DFT results

When tetragonal Ba4Bi2S [I4/mmm] is calculated with HSE06, the cell volume V (Z = 2) is 625.6 Å³.
We ran HSEsol on triclinic CuP8S32Sn8Tl7 [P1] and found that its unit-cell volume is 1385 Å³, its number of formula units Z is 1 and its volume per atom is 24.74 Å³.
We ran r²SCAN on orthorhombic Cu3Pd4Te [Fmmm] and found that its conventional cell volume is 465.6 Å³ and its number of formula units Z is 4.
When tetragonal BeCdHg2Te4 [I-4] is calculated with r2SCAN+D3(BJ)-ATM, the volume of the conventional unit cell (Z = 2) is 498.5 Å³ and the volume per atom is 31.16 Å³.